crystal & space group & theory & result \\
\hline
triclinic SrV$_4$O$_{10}$ & P-1 & r²SCAN+U & density 3.89 g/cm³; energy above competing phases -8 meV/atom \\
tetragonal Ca$_2$Pt$_4$SnSi$_3$ & P-4m2 & DFT (r2SCAN) & absorption of a small sphere in water (400 to 700 nm) 29 μm²/μm³; absorption of a small sphere in water (700 to 1350 nm) 5.3 μm²/μm³ \\